r²SCAN+D3(BJ) run on AcBrFI (R3m) finished: cell volume V (hexagonal axes) = 377.9 Å³, number of formula units Z = 3
HSE06 run on LaNO2Ti (Ima2) finished: cell volume V (Z = 4) = 243.4 Å³
vdW-DF-cx run on O4RuV (Cmmm) finished: cell volume V (Z = 2) = 120.0 Å³, volume per atom = 10.00 Å³
r²SCAN+SOC run on CN2Ta3V3 (P3m1) finished: cell volume V (Z = 1) = 108.7 Å³